Simulation summary

[r2SCAN+rVV10] LaTiAs₂ (Pnma, no. 62): net magnetic moment = 0.00 μB/formula unit
[HSE06] Ca₃Ti₂O₇ (I4/mmm, no. 139): net magnetic moment = 0.00 μB/formula unit
[r2SCAN] GdCu₂Si₂ (I4/mmm, no. 139) (remark: other calculations of this phase find no net moment): net magnetic moment = 7.05 μB/formula unit
[r2SCAN] CaPd₂O₅ (Pbam, no. 55): net magnetic moment = 0.00 μB/formula unit
[PBEsol+SOC] K₂MnBr₄ (I4/mmm, no. 139) (remark: not the ground state): net magnetic moment = 5.00 μB/formula unit
[r2SCAN] ZnNi₅V₄O₁₆ (C2/m, no. 12) (remark: another spin order may be lower): net magnetic moment = 10.00 μB/formula unit
[r2SCAN] Hf₈C₃N₄ (C2/m, no. 12): net magnetic moment = 0.00 μB/formula unit
[r2SCAN] Y₂Ir₃Al₅ (Ibam, no. 72): net magnetic moment = 0.00 μB/formula unit
[r2SCAN] MgPdCu (P2₁/m, no. 11): net magnetic moment = 0.00 μB/formula unit
[r2SCAN] Cs₂H₁₇ (Pmm2, no. 25): net magnetic moment = 0.00 μB/formula unit
[r2SCAN] manganese silicon telluride (P-31c, no. 163): net magnetic moment = 5.00 μB/formula unit
[r2SCAN-L] YMn₂B₂ (I4/mmm, no. 139) (remark: other calculations of this phase find no net moment): net magnetic moment = 1.83 μB/formula unit